Computed values

compound & space group & system & method & frequency below which phonons contribute 50% of κ$_L$ in 100 nm grains [1/cm] & frequency below which phonons contribute 90% of κ$_L$ in 100 nm grains [1/cm] \\
\hline
Zn$_3$ScGaO$_6$ & R3m & at 600 K & r²SCAN & 100 & 239 \\
Ti(PO$_4$)F & C2/c & at 300 K & r²SCAN & 97 & 328 \\
CsPdTe & C2/m & at 300 K & r2SCAN+rVV10 & 31 & 152 \\
MgZnO$_2$ & R-3m & at 300 K & r²SCAN & 170 & 389 \\